DFT results

Crystal; Symmetry; Method; Result
InGaAlSb3; P3m1; PET-MAD-S 1.6+D3(BJ) (machine-learned potential); "cell volume V 183.5 Å³; number of formula units Z 1"
RhTaTi2; P4/mmm, No. 123; HSE06; conventional cell volume (4 atoms) 63.80 Å³
Be37Si5P26; C222, No. 21; SCAN; "volume of the unit cell 1856 Å³; number of atoms in the cell 136"
Mn2GeIrO6; R3, No. 146; r2SCAN+U; conventional cell volume (hexagonal axes, 30 atoms) 323.4 Å³
NbCu2AgSe4; P-42m, No. 111; r²SCAN; "volume of the unit cell 198.3 Å³; number of atoms in the cell 8"
Mg3Au2In; P4/mmm; PET-MAD-S 1.6 (machine-learned potential); volume of the unit cell (6 atoms) 115.3 Å³
SnPaSb; I4/mmm, No. 139; r²SCAN; unit cell volume (12 atoms) 324.8 Å³
SnFeBa; P4/nmm, No. 129; r²SCAN; "conventional cell volume 177.7 Å³; number of atoms in the cell 6"